Sr3CuIrO6 [C2/c] / GGA-PBEsol / unit-cell volume (Z = 4) 597.1 Å³
TiVO4 [C2221] / r2SCAN+U / unit-cell volume 269.8 Å³ / number of formula units Z 4
Mg2Hg2OF6 [#59] / GGA-PBEsol / unit-cell volume 281.8 Å³ / number of atoms in the cell 22
FeCoPdNi [Pmmm] / GGA-PBEsol / unit-cell volume (Z = 1) 47.06 Å³
Ta3Mo2Fe [#123] / r²SCAN / unit-cell volume (Z = 1) 95.76 Å³
SrZn2Sb2 [#164] / GGA-PBE / unit-cell volume (5 atoms) 138.6 Å³ / volume per atom 27.73 Å³
VCoCuAl [#99] / PET-OMat-S (machine-learned potential) / unit-cell volume (Z = 1) 49.51 Å³
Zr2Ir [#140] / GGA-PBEsol / unit-cell volume 236.3 Å³ / number of atoms in the cell 12
Sc4AlN5 [#166] / GGA-PBEsol / unit-cell volume (hexagonal axes, 30 atoms) 318.6 Å³
hcp Sc / GGA-PBEsol / unit-cell volume (2 atoms) 47.29 Å³
CoPdNi4 [#65] / GGA-PBEsol / unit-cell volume (Z = 2) 134.1 Å³
Cu2Ga2Te3S [#5] / r²SCAN / unit-cell volume 398.4 Å³ / number of formula units Z 2